Computed values

r2SCAN+U+rVV10 predicts that KNaMn2Cl6 (space group C2/c) has an energy separation to the next valence band of the same spin of 0.01 eV.

GGA-PBEsol gives BaAl2GeO6 (space group R-3) a G_VRH of 58.03 GPa, a VRH-averaged elastic modulus E of 149.7 GPa, an elastic modulus C11 of 290.1 GPa, an elastic modulus C12 of 78.21 GPa and an elastic modulus C13 of 35.64 GPa.

r2SCAN+rVV10 with HSE06 band edges gives CoAsS(010) on Ga2AsP(001) [zincblende (100)] an Ev(CoAsS) - Ev(Ga2AsP) of -0.50 eV and an Ec(CoAsS) - Ec(Ga2AsP) of -0.48 eV.

r2SCAN+rVV10 predicts that 2H-tungsten disulfide has a vacuum level difference across the freestanding monolayer of 0.00 eV.